{"formula": "CaSnO3(10-14) [R-3]/Si(100) [Fd-3m], coincidence cell 2", "xc": "r2SCAN+rVV10", "interface separation energy [J m-2]": 1.87, "shortest film–substrate distance [angstrom]": 1.64, "dipole potential step across the interface [eV]": -1.17}
{"formula": "La2TiO5(010) [Pnma]/SiSe2(110) [Ibam]", "xc": "r2SCAN+rVV10", "interface separation energy [J m-2]": 0.35, "shortest film–substrate distance [angstrom]": 2.87, "dipole potential step across the interface [eV]": -0.27}
{"formula": "CaAl4O7(100) [C2/c]/MgF2(101) [P4_2/mnm]", "xc": "r2SCAN+rVV10", "interface separation energy [J m-2]": 1.00, "shortest film–substrate distance [angstrom]": 1.88, "dipole potential step across the interface [eV]": -0.92}
{"formula": "NbGe2(0001) [P6_222]/Te(10-10) [P3_121]", "xc": "r2SCAN+rVV10", "remark": "this method failed a lab check: work of separation", "interface separation energy [J m-2]": 1.21}
{"formula": "Ag(111) on Ta-ended Ta2N(0001) (ε-Fe2N structure)", "xc": "r2SCAN+rVV10", "work of interfacial separation per unit area [J m-2]": 3.24, "adhesion energy Wad (capped at twice the metal's surface energy) [J m-2]": 2.48, "contact angle (CA) [°]": 0, "interlayer distance at the interface [angstrom]": 2.39}
{"formula": "MoS2(0001) [R3m]/Ag2SiS3(10-1) [P2_1/c]", "xc": "r2SCAN+rVV10", "interface separation energy [J m-2]": 0.22, "shortest film–substrate distance [angstrom]": 2.59, "dipole potential step across the interface [eV]": -0.28}
{"formula": "Rh(001)/La2O3(0001) stack", "xc": "r2SCAN+rVV10", "remark": "this method failed a lab check: a work of adhesion's change between two substrates", "work of interfacial separation per unit area [J m-2]": 1.63, "adhesion energy Wad (capped at twice the metal's surface energy) [J m-2]": 1.63, "contact angle (CA) [°]": 118}
{"formula": "P213 ZrOS(110) on I4mm BaSrTi2O6(100) [perovskite (110)]", "xc": "r2SCAN+rVV10", "interface separation energy [J m-2]": 1.55, "shortest film–substrate distance [angstrom]": 2.18, "dipole potential step across the interface [eV]": 1.71}
{"formula": "Fe4N(110) [Pm-3m]/BAs(110) [F-43m]", "xc": "r2SCAN+rVV10", "remark": "this method failed a lab check: work of separation", "interface separation energy [J m-2]": 2.28}
{"formula": "NiSb(0001) [P6_3/mmc]/YSF(0001) [P6_3/mmc]", "xc": "r2SCAN+rVV10", "remark": "this method failed a lab check: work of separation", "interface separation energy [J m-2]": 1.02}
{"formula": "Mg2PN3(100) [Cmc2_1]/TiO2(100) [P4_2/mnm]", "xc": "r2SCAN+rVV10", "interface separation energy [J m-2]": 0.712, "shortest film–substrate distance [angstrom]": 2.09, "dipole potential step across the interface [eV]": -1.55}
{"formula": "ScPd3(111) [Pm-3m]/Rh(111) [Fm-3m]", "xc": "r2SCAN+rVV10", "interface separation energy [J m-2]": 4.31, "shortest film–substrate distance [angstrom]": 2.75, "ΔΦ (ScPd3 relative to Rh) [eV]": -0.61}